Calculated properties

According to r²SCAN, B2 InPd has a share of sunlight that a flat surface absorbs of 30 %, a plasmonic quality −ε1/ε2 at 800 nm of 3.67, a reflectance at 800 nm of 88 % and a transmittance of daylight through a film 10 nm thick of 45 %.